1. Ga₄IrRu₂ (No. 139): r2SCAN Bader partial charge averaged over Ru sites -0.64 e, Bader partial charge averaged over Ir sites -1.10 e, Bader partial charge averaged over Ga sites 0.60 e
2. V2CoRh (P4/mmm): r2SCAN Bader partial charge averaged over V sites 0.93 e, Bader partial charge averaged over Co sites -0.59 e, Bader partial charge averaged over Rh sites -1.28 e
3. Cu₂Y₂Si (No. 15): r2SCAN Bader partial charge averaged over Y sites 1.55 e, Bader partial charge averaged over Cu sites -1.01 e, Bader partial charge averaged over Si sites -1.08 e
4. HfPd6Cu2 (C2/m): r2SCAN Bader partial charge averaged over Hf sites 1.83 e, Bader partial charge averaged over Pd sites -0.34 e, Bader partial charge averaged over Cu sites 0.09 e
5. VNi2Pt2 (C2/c): r2SCAN Bader partial charge averaged over V sites 1.33 e, Bader partial charge averaged over Ni sites 0.05 e, Bader partial charge averaged over Pt sites -0.72 e
6. IrCoAgF₆ (No. 163): r2SCAN+U Bader partial charge averaged over Ag sites 0.85 e, Bader partial charge averaged over Co sites 1.55 e, Bader partial charge averaged over Ir sites 1.71 e, Bader partial charge averaged over F sites -0.69 e
7. GaMnSr₂O₅ (No. 69): r2SCAN+U Bader partial charge averaged over Sr sites 1.61 e, Bader partial charge averaged over Mn sites 1.81 e, Bader partial charge averaged over Ga sites 1.83 e, Bader partial charge averaged over O sites -1.37 e
8. Al₂IrBa (No. 63): r2SCAN Bader partial charge averaged over Ba sites 1.18 e, Bader partial charge averaged over Ir sites -4.03 e, Bader partial charge averaged over Al sites 1.43 e